DFT-PBEsol run on LiTaO3 (space group C2/m) finished: conventional cell volume = 237.8 Å³, number of atoms in the cell = 20
DFT-r2SCAN run on cubic RuTa₃ (space group #223) finished: conventional cell volume = 135.3 Å³, number of formula units Z = 2
optPBE-vdW run on tetragonal RhPt₄ (space group #87) finished: unit cell volume = 155.4 Å³, number of atoms in the cell = 10
DFT-r2SCAN run on monoclinic MoLaN₃ (space group #15) finished: conventional cell volume (40 atoms) = 653.6 Å³
MACE-MPA-0 (machine-learned potential) run on SnPb4SeTe4 (space group C2/m) finished: unit cell volume = 675.9 Å³, number of atoms in the cell = 20
r2SCAN+U run on orthorhombic V₂InO₅ (space group #63) finished: unit-cell volume = 388.2 Å³, number of formula units Z = 4
rev-vdW-DF2 run on trigonal Sn₃S₄Te₂ (space group #164) finished: conventional cell volume = 232.4 Å³, number of atoms in the cell = 9, volume per atom = 25.82 Å³
DFT-PBEsol run on rhombohedral K₄PCl (space group #166) finished: cell volume V (hexagonal axes) = 671.3 Å³, number of formula units Z = 3
DFT-PBEsol run on hexagonal Au₃CuNi₈ (space group #187) finished: conventional cell volume = 149.2 Å³, number of atoms in the cell = 12, volume per atom = 12.43 Å³
r2SCANh run on tetragonal Ga₁₆Ge₈SeS₇ (space group #82) finished: conventional cell volume = 1417 Å³, number of formula units Z = 2, volume per atom = 22.14 Å³
TM run on cubic Au₂MnCa (space group #225) finished: unit cell volume = 308.3 Å³, number of formula units Z = 4
PET-OMat-S (machine-learned potential) run on Ga3N2As (space group R3) finished: cell volume (hexagonal axes, Z = 6) = 550.0 Å³